## Zr$_{2}$Mn (space group P-3m1)
DFT (r2SCAN) results
width of hyperbolic range: 0.00 eV
mean interband ε2 from 800 to 2500 nm: 58

## BaPt5Sn2 (space group Immm)
DFT (r2SCAN) results
width of hyperbolic range: 0.00 eV
mean interband ε2 from 800 to 2500 nm: 39

## Y$_{2}$Ni$_{3}$Ru (space group R-3m)
DFT (r2SCAN) results
width of hyperbolic range: 0.00 eV
mean interband ε2 from 800 to 2500 nm: 53

## Rh3Ga (space group Pmmn)
DFT (r2SCAN) results
width of hyperbolic range: 0.00 eV
mean interband ε2 from 800 to 2500 nm: 67

## Pd5SbAs (space group P4/mmm)
DFT (r2SCAN) results
width of hyperbolic range: 0.00 eV
mean interband ε2 from 800 to 2500 nm: 26

## BiIn$_{2}$Te$_{3}$ (space group Immm)
r²SCAN+rVV10 results
width of hyperbolic range: 0.00 eV
mean interband ε2 from 800 to 2500 nm: 38